MS-B86bl gives WCoNi2Al4 (space group P4/mmm) a conventional cell volume (Z = 1) of 102.7 Å³ and a volume per atom of 12.83 Å³.